Computed values

At the Boltzmann transport at a constant relaxation time (r²SCAN's bands fitted to HSE06's, with spin-orbit coupling) level, NiHf₂S₄ [Fd3̄m, #227] shows a peak thermoelectric power factor (PF) for electrons at 300 K with a constant relaxation time of 10 fs of 16.8 μW/(cm K²), a maximum n-type power factor along the best axis at 300 K (τ = 10 fs) of 16.8 μW/(cm K²), a power factor S²σ at optimal hole doping at 300 K for a relaxation time of 10 fs of 18.3 μW/(cm K²), a doping-optimized p-type power factor along the most favorable axis at 300 K for a 10 fs scattering time of 18.3 μW/(cm K²), an undoped Seebeck coefficient at 300 K of 32 μV/K and a transport effective mass of electrons for n = 10²⁰ cm⁻³ at 300 K of 0.54 m0.